Simulation summary

At the r2SCAN+rVV10 level, HgZnSe₂ [I4̄2d] shows a net magnetic moment of 0.0 μB per atom.
At the DFT (r2SCAN) level, PaGeTe [I4/mmm] (remark: the magnetic order is undecided) shows a net magnetic moment of 0.0 μB per atom.
At the r2SCAN+rVV10 level, SiPNCl6 [P-1] shows a net magnetic moment of 0.0 μB per atom.
According to optB86b-vdW, Ca₃Hg₂I₆ [R3̄m] has a net magnetic moment of 0.0 μB per atom.